Calculations on Ni5Cu (P4/mmm) with rVV10+SOC yield a magnetic moment of 2.71 μB per formula unit. With r²SCAN+rVV10, we obtain for Cs4BeBi2 (R-3m) a total magnetic moment of 0.00 μB/formula unit.